Calculations on Mg3ZnS2Se2 (R3m) with LDA yield a volume of the conventional unit cell (hexagonal axes) of 555.1 Å³ and a number of formula units Z of 3.
With PET-OMAD-S (machine-learned potential), we obtain for alpha-BiB$_3$O$_6$ (C2) a volume of the unit cell of 232.9 Å³ and a number of atoms in the cell of 20.
Calculations on Rb$_2$K$_4$AsBi (Amm2) with PBEsol yield a unit-cell volume (Z = 2) of 685.0 Å³.
Calculations on SrPbRu$_2$O$_6$ (strontium lead ruthenium oxide) (Fm-3m) with PET-OMat-S (machine-learned potential) yield a unit cell volume of 504.7 Å³ and a number of atoms in the cell of 40.
With MACE-MPA-0 (machine-learned potential), we obtain for the Pt-Zn-Al compound Pt$_6$ZnAl (P4/mmm) a volume of the unit cell of 121.0 Å³, a number of atoms in the cell of 8 and a volume per atom of 15.12 Å³.
With r2SCAN, we obtain for the Pt-In compound Pt$_5$In$_3$ (Immm) a unit-cell volume (Z = 2) of 294.6 Å³ and a volume per atom of 18.41 Å³.
With r2SCAN, we obtain for the Ba-Zn-Al compound Ba$_5$ZnAl$_5$ (P-6m2) a unit cell volume of 358.8 Å³ and a number of atoms in the cell of 11.
With r2SCAN, we obtain for UIr$_2$Ge$_2$ (uranium iridium germanide) (P4/nmm) a unit cell volume of 179.4 Å³ and a number of formula units Z of 2.
With r2SCAN+rVV10, we obtain for ThSe$_2$ (thorium selenide) (Fm-3m) a conventional cell volume of 337.2 Å³ and a number of atoms in the cell of 12.
Calculations on Li$_2$AgUCl$_8$ (lithium silver uranium chloride) (P-1) with r2SCAN+U yield a cell volume (12 atoms) of 333.6 Å³.
With mBEEF, we obtain for ZnWN$_2$ (zinc tungsten nitride) (P6$_3$mc) a unit cell volume of 83.92 Å³ and a number of atoms in the cell of 8.
With HSE06, we obtain for SiO$_2$ (R32) a cell volume (hexagonal axes, Z = 9) of 432.7 Å³.
Calculations on Cs$_4$Au$_6$S$_5$ (cesium gold sulfide) (P31m) with PET-MAD-S 1.6 (machine-learned potential) yield a unit-cell volume (Z = 1) of 497.3 Å³.
Calculations on Ca$_2$Cu$_3$O$_5$ (calcium copper oxide) (Immm) with MACE-MPA-0 (machine-learned potential) yield a cell volume V of 231.4 Å³ and a number of atoms in the cell of 20.
Calculations on the Nb-W-Mo compound NbWMo$_4$ (Cmm2) with SevenNet-l3i5 (machine-learned potential) yield a unit cell volume (12 atoms) of 195.2 Å³.
With PET-OMat-S (machine-learned potential), we obtain for Ru$_3$Hf$_3$BP$_2$ (P-62m) a cell volume of 129.6 Å³ and a number of formula units Z of 1.
Calculations on Cs$_6$Ag$_3$AuI$_2$ (cesium silver gold iodide) (I4mm) with AM05 yield a unit-cell volume (Z = 2) of 1062 Å³.
Calculations on TaNbN$_2$ (tantalum niobium nitride) (P-6m2) with PET-OMat-S (machine-learned potential) yield a unit cell volume of 44.10 Å³, a number of atoms in the cell of 4 and a volume per atom of 11.03 Å³.
With r2SCAN, we obtain for SrIrB (strontium iridium boride) (Cmce) a unit cell volume (Z = 8) of 473.3 Å³.
With r2SCAN, we obtain for LuBiCd$_2$O$_6$ (lutetium bismuth cadmium oxide) (R-3) a cell volume V (hexagonal axes, Z = 3) of 408.6 Å³ and a volume per atom of 13.62 Å³.
Calculations on RbLiGaF$_6$ (rubidium lithium gallium fluoride) (Imma) with r2SCAN yield a unit-cell volume of 499.3 Å³ and a number of atoms in the cell of 36.
Calculations on La2Cu2O5 (Pbam) with r2SCAN+SOC yield a unit cell volume of 222.4 Å³ and a number of atoms in the cell of 18.
With PBEsol, we obtain for Mg$_2$SO (P4/mmm) a unit cell volume of 55.07 Å³ and a number of formula units Z of 1.
With r2SCAN, we obtain for Ba3CaIr2O9 (P-3m1) a cell volume (Z = 1) of 210.6 Å³.
With r2SCAN+rVV10, we obtain for the Ca-Mg-Re-Bi compound Ca$_{16}$Mg$_7$ReBi$_{16}$ (P1) a volume of the conventional unit cell (40 atoms) of 1234 Å³ and a volume per atom of 30.84 Å³.
Calculations on In2GaAs3 (P3m1) with PBE yield a unit cell volume of 165.6 Å³, a number of formula units Z of 1 and a volume per atom of 27.61 Å³.
Calculations on SrCaO$_2$ (strontium calcium oxide) (P-4m2) with PBEsol yield a unit cell volume of 76.86 Å³ and a number of formula units Z of 1.
Calculations on ZrAuGa2 (P4/mmm) with HSE06 yield a unit-cell volume (4 atoms) of 70.16 Å³ and a volume per atom of 17.54 Å³.
With HSEsol, we obtain for Cs2SiP2 (Ibam) a cell volume V of 641.2 Å³ and a number of atoms in the cell of 20.
Calculations on orthorhombic FeLuO$_3$ with PBEsol yield a cell volume of 213.2 Å³ and a number of atoms in the cell of 20.
Calculations on NbIr2 (P-1) with PBEsol yield a conventional cell volume (Z = 2) of 90.51 Å³.
Calculations on the Sr-Al compound SrAl$_4$ (I4/mmm) with PBE yield a volume of the conventional unit cell of 224.2 Å³, a number of atoms in the cell of 10 and a volume per atom of 22.42 Å³.